DFT results

With r²SCAN+rVV10, we obtain for amorphous Hf78La22 oxynitride with 44% N (remark: a learned potential made the glass) a mean Born charge (Hf) of 4.68 e, a mean Born charge (La) of 4.32 e, a mean Born charge (N) of -3.27 e and a mean Born charge (O) of -2.74 e.
With r²SCAN+rVV10, we obtain for amorphous Hf66Zr34 oxide (remark: a learned potential made the glass) a mean Born charge (Hf) of 5.00 e, a mean Born charge (O) of -2.52 e and a mean Born charge (Zr) of 5.14 e.
Calculations on a-P5Se51S44 with r²SCAN+rVV10 (remark: a learned potential made the glass) yield a mean Born charge (P) of 1.95 e, a mean Born charge (S) of -0.31 e and a mean Born charge (Se) of 0.10 e.
With r²SCAN+rVV10, we obtain for a-Sb23Ge14Se63 (remark: a learned potential made the glass) a mean Born charge (Ge) of 2.50 e, a mean Born charge (Sb) of 2.88 e and a mean Born charge (Se) of -1.60 e.
Calculations on amorphous 69.9HfO2-22.7Ta2O5-7.4ZrO2 (mol%) with r²SCAN+rVV10 (remark: a learned potential made the glass) yield a mean Born charge (Hf) of 5.10 e, a mean Born charge (O) of -2.46 e, a mean Born charge (Ta) of 5.86 e and a mean Born charge (Zr) of 5.08 e.
With r²SCAN+rVV10, we obtain for amorphous Si65B35 oxynitride with 55% N (remark: a learned potential made the glass) a mean Born charge (B) of 2.08 e, a mean Born charge (N) of -2.12 e, a mean Born charge (O) of -1.80 e and a mean Born charge (Si) of 3.25 e.
Calculations on amorphous 76.5HfO2-23.5Ta2O5 (mol%) with r²SCAN+rVV10 (remark: a learned potential made the glass) yield a mean Born charge (Hf) of 5.15 e, a mean Born charge (O) of -2.46 e and a mean Born charge (Ta) of 5.74 e.
With r²SCAN+rVV10, we obtain for amorphous Sn65In25Ga10 oxide (remark: a learned potential made the glass) a mean Born charge (Ga) of 3.05 e, a mean Born charge (In) of 3.39 e, a mean Born charge (O) of -2.09 e and a mean Born charge (Sn) of 4.09 e.
Calculations on amorphous Si82Ge10Ca8 oxide with r²SCAN+rVV10 (remark: a learned potential made the glass; the cells have voids) yield a mean Born charge (Ca) of 2.31 e, a mean Born charge (Ge) of 3.19 e, a mean Born charge (O) of -1.64 e and a mean Born charge (Si) of 3.22 e.
Calculations on amorphous 42.9Al2O3-57.1ZrO2 (mol%) with r²SCAN+rVV10 (remark: a learned potential made the glass) yield a mean Born charge (Al) of 2.95 e, a mean Born charge (O) of -2.17 e and a mean Born charge (Zr) of 4.81 e.
With r²SCAN+rVV10, we obtain for amorphous 89TiO2-4.7Nb2O5-6.3PbO (mol%) (remark: a learned potential made the glass) a mean Born charge (Nb) of 6.29 e, a mean Born charge (O) of -2.67 e, a mean Born charge (Pb) of 3.49 e and a mean Born charge (Ti) of 5.31 e.
With r²SCAN+rVV10, we obtain for a-B60N30C10 (mass density 2.279 g cm⁻³) (remark: a learned potential made the glass) a mean Born charge (B) of 1.52 e, a mean Born charge (C) of -1.99 e and a mean Born charge (N) of -2.36 e.
Calculations on a-Ga27Si19Sb8Te46 with r²SCAN+rVV10 (remark: a learned potential made the glass) yield a mean Born charge (Ga) of 2.21 e, a mean Born charge (Sb) of 1.07 e, a mean Born charge (Si) of 0.54 e and a mean Born charge (Te) of -1.71 e.